First-principles data

Formula & Symmetry & Theory & Remark & Result \\
\hline
strontium arsenide & P-3m1 & PET-OMat-S (machine-learned potential) & doubtful: it relaxed to a cell whose proportions differ from the given one's by over 8% & cell volume V 171.4 Å³; number of atoms in the cell 5 \\
Au2Cl3F & C2 & r2SCAN+D3(BJ) & - & cell volume V (Z = 2) 268.8 Å³ \\
cubic perovskite potassium nickel trifluoride & - & r2SCAN+U+rVV10 & - & cell volume V (Z = 1) 63.85 Å³ \\
CoPd6Al & P4/mmm & r2SCAN & not the ground state & cell volume V (Z = 1) 115.1 Å³ \\